Calculated properties

## scheelite-type YVO4 in I41/a, holes
r2SCAN + SOC results
Seebeck coefficient at 600 K (doping 1e+18 per cm³): 814 μV/K
Seebeck coefficient at 600 K (doping 1e+19 per cm³): 616 μV/K
Seebeck coefficient at 600 K (doping 1e+20 per cm³): 418 μV/K
Seebeck coefficient at 600 K (doping 1e+21 per cm³): 226 μV/K

## Ga2Ca5Sb6 in Pbam, electrons as charge carriers
HSE06 + SOC results
Seebeck coefficient at 600 K (doping 1e+18 per cm³): -109 μV/K
Seebeck coefficient at 600 K (doping 1e+19 per cm³): -282 μV/K
Seebeck coefficient at 600 K (doping 1e+20 per cm³): -151 μV/K
Seebeck coefficient at 600 K (doping 1e+21 per cm³): -20 μV/K

## PdPrP in P63/mmc, electrons as charge carriers
r2SCAN + SOC results
remark: The undoped crystal's own electrons and holes change the coefficient by 10 μV/K or more up to 10²¹ per cm³ at 300 K, up to 10²¹ at 600 K and up to 10²¹ at 900 K, and the second set's often at heavier doping and lower temperature too. Those values hang on the overlap, and on giving electrons and holes the same relaxation time. r2SCAN can close a real gap. In the DFT code and without spin-orbit coupling, HSE06 gives these bands no gap
Seebeck coefficient at 600 K (doping 1e+18 per cm³): -10 μV/K
Seebeck coefficient at 600 K (doping 1e+19 per cm³): -10 μV/K
Seebeck coefficient at 600 K (doping 1e+20 per cm³): -10 μV/K
Seebeck coefficient at 600 K (doping 1e+21 per cm³): -13 μV/K

## Zr3Sc4O12 in P1, hole carriers
HSE06 + SOC results
remark: The holes are so heavy that they may hop rather than move in bands, which the calculation assumes
Seebeck coefficient at 600 K (doping 1e+18 per cm³): 775 μV/K
Seebeck coefficient at 600 K (doping 1e+19 per cm³): 576 μV/K
Seebeck coefficient at 600 K (doping 1e+20 per cm³): 378 μV/K
Seebeck coefficient at 600 K (doping 1e+21 per cm³): 180 μV/K

## AlYO3 in R-3c, hole carriers
r2SCAN + SOC results
Seebeck coefficient at 600 K (doping 1e+18 per cm³): 734 μV/K
Seebeck coefficient at 600 K (doping 1e+19 per cm³): 536 μV/K
Seebeck coefficient at 600 K (doping 1e+20 per cm³): 345 μV/K
Seebeck coefficient at 600 K (doping 1e+21 per cm³): 190 μV/K

## Zn2SrO3 in Immm, electrons as charge carriers
r2SCAN + SOC results
Seebeck coefficient at 600 K (doping 1e+18 per cm³): -432 μV/K
Seebeck coefficient at 600 K (doping 1e+19 per cm³): -239 μV/K
Seebeck coefficient at 600 K (doping 1e+20 per cm³): -85 μV/K

## Ba3MgGe2 in Ibam, holes
r2SCAN + SOC results
remark: The undoped crystal's own electrons and holes change the coefficient by 10 μV/K or more up to 10¹⁹ per cm³ at 600 K and up to 10²⁰ at 900 K, and the second set's often at heavier doping and lower temperature too. Those values, of which some even have their sign reversed, hang on the gap, and on giving electrons and holes the same relaxation time. r2SCAN usually makes a gap too narrow. HSE06 gives these bands a gap of 0.46 eV
Seebeck coefficient at 600 K (doping 1e+18 per cm³): -71 μV/K
Seebeck coefficient at 600 K (doping 1e+19 per cm³): 257 μV/K
Seebeck coefficient at 600 K (doping 1e+20 per cm³): 286 μV/K
Seebeck coefficient at 600 K (doping 1e+21 per cm³): 112 μV/K

## TiSrO3 in Imma, hole carriers
HSE06 + SOC results
Seebeck coefficient at 600 K (doping 1e+18 per cm³): 808 μV/K
Seebeck coefficient at 600 K (doping 1e+19 per cm³): 610 μV/K
Seebeck coefficient at 600 K (doping 1e+20 per cm³): 412 μV/K
Seebeck coefficient at 600 K (doping 1e+21 per cm³): 218 μV/K

## BeSiAsP in I212121, electrons as charge carriers
HSE06 + SOC results
Seebeck coefficient at 600 K (doping 1e+18 per cm³): -478 μV/K
Seebeck coefficient at 600 K (doping 1e+19 per cm³): -286 μV/K
Seebeck coefficient at 600 K (doping 1e+20 per cm³): -138 μV/K
Seebeck coefficient at 600 K (doping 1e+21 per cm³): -66 μV/K

## RuSbS in P21/c, electrons as charge carriers
HSE06 + SOC results
Seebeck coefficient at 600 K (doping 1e+18 per cm³): -750 μV/K
Seebeck coefficient at 600 K (doping 1e+19 per cm³): -552 μV/K
Seebeck coefficient at 600 K (doping 1e+20 per cm³): -358 μV/K
Seebeck coefficient at 600 K (doping 1e+21 per cm³): -189 μV/K

## Ag3PTe4 in Pmn21, hole carriers
HSE06 + SOC results
Seebeck coefficient at 600 K (doping 1e+18 per cm³): 450 μV/K
Seebeck coefficient at 600 K (doping 1e+19 per cm³): 277 μV/K
Seebeck coefficient at 600 K (doping 1e+20 per cm³): 125 μV/K
Seebeck coefficient at 600 K (doping 1e+21 per cm³): 75 μV/K

## BiAgTe2 in R-3m, electrons as charge carriers
r2SCAN + SOC results
remark: The undoped crystal's own electrons and holes change the coefficient by 10 μV/K or more up to 10²⁰ per cm³ at 300 K, up to 10²⁰ at 600 K and up to 10²⁰ at 900 K, and the second set's often at heavier doping and lower temperature too. Those values, of which some even have their sign reversed, hang on the overlap, and on giving electrons and holes the same relaxation time. r2SCAN can close a real gap. HSE06 gives these bands a gap of 0.15 eV
Seebeck coefficient at 600 K (doping 1e+18 per cm³): 22 μV/K
Seebeck coefficient at 600 K (doping 1e+19 per cm³): 13 μV/K
Seebeck coefficient at 600 K (doping 1e+20 per cm³): -63 μV/K
Seebeck coefficient at 600 K (doping 1e+21 per cm³): -72 μV/K

## PtSrGeO5 in C2/c, electrons as charge carriers
HSE06 + SOC results
Seebeck coefficient at 600 K (doping 1e+18 per cm³): -585 μV/K
Seebeck coefficient at 600 K (doping 1e+19 per cm³): -388 μV/K
Seebeck coefficient at 600 K (doping 1e+20 per cm³): -199 μV/K
Seebeck coefficient at 600 K (doping 1e+21 per cm³): -68 μV/K

## MoIn6O12 in R-3, hole carriers
HSE06 + SOC results
remark: The holes are so heavy that they may hop rather than move in bands, which the calculation assumes
Seebeck coefficient at 600 K (doping 1e+18 per cm³): 864 μV/K
Seebeck coefficient at 600 K (doping 1e+19 per cm³): 666 μV/K
Seebeck coefficient at 600 K (doping 1e+20 per cm³): 468 μV/K
Seebeck coefficient at 600 K (doping 1e+21 per cm³): 272 μV/K

## Sr2NaIO6 in P21/c, electrons as charge carriers
r2SCAN + SOC results
Seebeck coefficient at 600 K (doping 1e+18 per cm³): -526 μV/K
Seebeck coefficient at 600 K (doping 1e+19 per cm³): -330 μV/K
Seebeck coefficient at 600 K (doping 1e+20 per cm³): -150 μV/K
Seebeck coefficient at 600 K (doping 1e+21 per cm³): -42 μV/K

## BaSO4 in Pnma, holes
r2SCAN + SOC results
remark: The holes are so heavy that they may hop rather than move in bands, which the calculation assumes
Seebeck coefficient at 600 K (doping 1e+18 per cm³): 865 μV/K
Seebeck coefficient at 600 K (doping 1e+19 per cm³): 667 μV/K
Seebeck coefficient at 600 K (doping 1e+20 per cm³): 469 μV/K
Seebeck coefficient at 600 K (doping 1e+21 per cm³): 274 μV/K